## CaCuN (space group P42/mmc, No. 131)
PBEsol results
lowest optical phonon at the zone centre (negative if imaginary): 76.51 cm⁻¹
mean linear thermal expansion coefficient at 300 K: 7.919 10⁻⁶/K
thermal expansion coefficient across the c axis at 300 K: 1.456 10⁻⁶/K
thermal expansion coefficient along the c axis at 300 K: 20.84 10⁻⁶/K
mean Grüneisen parameter at 300 K: 0.984
heat capacity at constant pressure at 300 K: 63.93 J/(mol K)

## Ba2CoO6Te (space group Fm-3m, No. 225)
r2SCAN+U results
vibrational entropy (50 K): 16 J/(mol K)
vibrational entropy (100 K): 63 J/(mol K)
vibrational entropy (200 K): 157 J/(mol K)
vibrational entropy (298 K): 232 J/(mol K)
vibrational entropy (600 K): 387 J/(mol K)
vibrational entropy (1000 K): 510 J/(mol K)

## 6H-CaAlSi (space group P63/mmc)
r²SCAN results
vibrational entropy (50 K): 6.6 J/(mol K)
vibrational entropy (100 K): 25.2 J/(mol K)
vibrational entropy (200 K): 59.7 J/(mol K)
vibrational entropy (298 K): 85.2 J/(mol K)
vibrational entropy (600 K): 134.4 J/(mol K)
vibrational entropy (1000 K): 171.9 J/(mol K)

## Mo9Ni7P6 (space group P-1, No. 2)
r²SCAN results
energy above hull: 19 meV/atom
cohesive energy: 5.17 eV/atom
states at Fermi level: 0.65 per eV per atom
unenhanced Sommerfeld coefficient: 33.9 mJ/(mol K²)
density: 8.78 g/cm³